First-principles data

## InAlAsN in Pmm2
PET-MAD-S 1.6 (machine-learned potential) results
remark: doubtful: it relaxed to a cell whose proportions differ from the given one's by over 8%
volume of the unit cell (Z = 1): 73.09 Å³

## Ca2MnPt4Ga3 in P-4m2
DFT (r2SCAN) results
volume of the unit cell: 186.3 Å³
number of formula units Z: 1
volume per atom: 18.63 Å³

## C₇H₆P₂ in P2₁
rVV10 results
remark: doubtful: the cell isn't fully relaxed
volume of the unit cell: 349.8 Å³
number of formula units Z: 2

## VCu3 in P4/mmm
DFT (PBEsol) results
volume of the unit cell: 46.79 Å³
number of formula units Z: 1

## Fe₃Ti₂Zn in P-3m1
DFT (r2SCAN) results
volume of the unit cell: 80.52 Å³
number of formula units Z: 1
volume per atom: 13.42 Å³

## CoCrTa in P3m1
DFT (PBE) results
volume of the unit cell (Z = 1): 41.85 Å³

## Ga₄PtSr₂Zn₃ in P-4m2
DFT (PBEsol) results
volume of the unit cell (10 atoms): 195.7 Å³

## Al₂As₃In₃P₂ in R3m
DFT (PBEsol) results
volume of the unit cell (hexagonal axes): 746.8 Å³
number of atoms in the cell: 30

## As₄Ba₄Si in P4₂/nmc
r2SCAN+rVV10 results
volume of the unit cell: 592.0 Å³
number of atoms in the cell: 18

## CaCuF₄ in I4/mcm
r2SCAN+U results
volume of the unit cell (Z = 4): 298.6 Å³
volume per atom: 12.44 Å³

## CuPt in Pmmn
RPBE results
volume of the unit cell: 57.43 Å³
number of formula units Z: 2

## Ag₃GeO₅Sc in Cmc2₁
DFT (r2SCAN) results
volume of the unit cell: 1047 Å³
number of atoms in the cell: 80
volume per atom: 13.09 Å³